Computed values

trigonal ScCrIrO6 [P-31c, trigonal], transition: Curie / r²SCAN / energy cost of spin disorder: 115 meV per spin / retention of local moment size upon spin disordering: 102 % / pressure change ΔP induced by magnetic disorder: 0.3 GPa